Computed values

GGA-PBEsol predicts that Co₃RuNi₄Si₄ (Cc, #9) has a conventional cell volume of 520.2 Å³, a number of formula units Z of 4 and a volume per atom of 10.84 Å³.

GGA-PBEsol gives parascandolaite (potassium magnesium fluoride) a conventional cell volume of 63.60 Å³, a number of formula units Z of 1 and a volume per atom of 12.72 Å³.

HSE gives WNbC₂ (Pmm2, #25) a conventional cell volume of 43.24 Å³ and a number of formula units Z of 1.

SevenNet-l3i5 (machine-learned potential) gives Hf2Ti3CN4 (R3m) a conventional cell volume (hexagonal axes, 30 atoms) of 319.1 Å³.

MACE-MPA-0 (machine-learned potential) predicts that Ta2Se8I (I422) has a conventional cell volume (44 atoms) of 1273 Å³.

r²SCAN predicts that Ta₄WZr₂C₇ (Cm, #8) has a conventional cell volume (28 atoms) of 322.4 Å³ and a volume per atom of 11.52 Å³.

r2SCAN+rVV10 gives Sc2ClF5 (Imm2) a conventional cell volume (Z = 2) of 255.0 Å³ and a volume per atom of 15.94 Å³.

PBE+D3(BJ) gives BaSrHfZrO6 (Pmmm) a conventional cell volume of 144.6 Å³, a number of formula units Z of 1 and a volume per atom of 14.46 Å³.